DFT results

r²SCAN gives SrRh<sub>2</sub>Zn<sub>2</sub> (I4/mmm, tetragonal) a cohesive energy of 3.49 eV atom⁻¹, a DOS at the Fermi level of 0.54 per eV per atom, a γ<sub>bare</sub> of 6.30 mJ/(mol K²) and a volumetric mass density of 7.46 g cm⁻³.

PBEsol+DMFT gives Zr3TiP2Se4 (Pm) a γ of 8.32 mJ/(mol K²).